Calculated properties

Compound & Symmetry & Method & Unit cell volume [Å³] & Number of atoms in the cell \\
\hline
monoclinic Na$_{2}$CaCeBr$_{8}$ & P2/m & r2SCAN+rVV10 & 386.6 & 12 \\